Computed values

Y3MnAlS7 (P6_3) | r²SCAN | E_hull 12 meV per atom | atomization energy per atom 5.27 eV/atom | ρ 3.81 g/cm³
Hf3NiCu2 (Cmmm) | r²SCAN | nickel electric field gradient (Vzz) -1.16 ×10²¹ V/m² | asymmetry parameter of the electric field gradient at Ni 0.28 | abs(CQ) for Ni 4.53 MHz | frequency of the uppermost Ni NQR line 2.30 MHz | copper electric field gradient (Vzz) 0.26 ×10²¹ V/m² | asymmetry parameter of the electric field gradient at Cu 0.67
HfRh5Zn4 (P4/mmm) | r²SCAN (remark: metallic, and in good metals electrons carry most of the heat) | bulk/shear modulus ratio 2.38 | longitudinal speed of sound 5.15 km s⁻¹ | transverse wave speed cT 2.68 km s⁻¹ | average acoustic velocity 3.00 km s⁻¹ | Debye temperature (ΘD) 369 K | minimal lattice thermal conductivity (k_min) 1.0 W/m-K
Al2SiTe (I-42d), [001], [100] shear strain component = +2.25% | rSCAN | energy difference ΔE with respect to the unstrained lattice 1.744 meV per atom | shear stress component 0.941 GPa
La2TeS2 (P-3m1), p-type carriers | r2SCAN with spin–orbit coupling | S (300 K, doping 1e+18 cm⁻³) 460 μV/K | S (300 K, doping 1e+19 cm⁻³) 272 μV/K | S (300 K, doping 1e+20 cm⁻³) 135 μV/K | S (300 K, doping 1e+21 cm⁻³) 68 μV/K
LiB13C2 (Imma), (011) surface, ending in Li over 2 B, from the bulk band edges | r²SCAN | valence band maximum below the vacuum level 4.65 eV
GaAl4P5 (R3m) | GAM | ΔEf -0.08 eV/atom
Ca2SCl2 (R-3m) | LMBJ | theoretical minimum vertical band gap 5.405 eV